Simulation summary

| crystal | space group | system | method | result |
|---|---|---|---|---|
| tetragonal SrRhZnSn2 | P4/nmm | - | r²SCAN | incompressibility 72 GPa |
| cubic Co4SnSb12 | Im-3 | V_Sb^{0}, supercell of 34 atoms | r²SCAN | density of states N(E) averaged over approximately EF ± 0.4 eV 0.238 states/eV per atom |
| 8H-zinc sulfide | P6_3mc | S_Zn, 2b site at fractional coordinates 1/3, 2/3, 0.75, optimal growth conditions for forming this defect | r2SCAN with HSE06 band edges | formation energy (charge +2, Fermi level at VBM) 1.31 eV; formation energy (charge +1, Fermi level at VBM) 1.62 eV; formation energy (charge 0, Fermi level at VBM) 2.37 eV; formation energy (charge -1, Fermi level at VBM) 4.36 eV; formation energy (charge -2, Fermi level at VBM) 6.51 eV |
| nalipoite (NaLi2PO4) | - | electrons as charge carriers | r2SCAN+SOC | absolute Seebeck coefficient S(T = 600 K) at doping level N = 1e+18 cm⁻³ -512 μV/K; absolute Seebeck coefficient S(T = 600 K) at doping level N = 1e+19 cm⁻³ -316 μV/K; absolute Seebeck coefficient S(T = 600 K) at doping level N = 1e+20 cm⁻³ -138 μV/K |
| tetragonal Y2Au2Pb | P4_2/mnm | - | r²SCAN | Y 4d orbital occupancy per atom 2.1; mean energy of the filled yttrium 4d states measured from the Fermi level -2.69 eV; Au 5d orbital occupancy per atom 9.6; mean energy of the filled gold 5d states measured from the Fermi level -5.23 eV; Pb 6s orbital occupancy per atom 1.6; mean energy of the filled lead 6s states measured from the Fermi level -8.82 eV |
| C17H11AuClN5Pt | Cmc21 | - | r2SCAN+rVV10 | volume 11.5 A^3/atom |
| cubic Ti6SnSb | Pm-3 | - | r²SCAN | mean atomic spin moment of titanium including its induced spin density 1.04 μ_B |
| monoclinic FeRh2Se4 | C2/m | - | r²SCAN | modulus of elasticity in shear 36.9 GPa; modulus of elasticity 95.9 GPa; negative ratio of transverse to axial strain 0.30; density ρ 7.18 g cm⁻³; bulk modulus 76.4 GPa; universal anisotropic index 0.96 |